(C4H6O4)(HCl)2 (space group P-1) was studied in r2SCAN+D4, where its magnetic moment equals 0.00 μB per atom.
Mg2SiS4 (space group No. 62) was studied in r2SCAN, where its magnetic moment equals 0.00 μB per atom.
KAg3CdC6N6 (space group No. 149) was studied in r2SCAN, where its magnetic moment equals 0.00 μB per atom.
Within r2SCANh, FeF4 (space group No. 14) is found to have a magnetic moment of 0.00 μB per atom.
Within r2SCAN, Zn3Sr3Sb4 (space group No. 220) is found to have a magnetic moment of 0.00 μB per atom.
Within PBE, Nb5C4S (space group No. 160) is found to have a magnetic moment of 0.00 μB per atom.
Within r2SCAN, PdAgNaCl6 (space group No. 149) is found to have a magnetic moment of 0.00 μB per atom.
TaMnGa2 (space group Cmmm) was studied in AM05, where its magnetic moment equals 0.66 μB per atom.
ZnPdC4N4 (space group No. 119) was studied in r2SCAN, where its magnetic moment equals 0.00 μB per atom.
Within PBE, BaTlI3 (space group No. 161) is found to have a magnetic moment of 0.00 μB per atom.
BeB2S4 (space group No. 33) was studied in r2SCAN, where its magnetic moment equals 0.00 μB per atom.
Within PBEsol, V4ScC5 (space group No. 166) is found to have a magnetic moment of 0.00 μB per atom.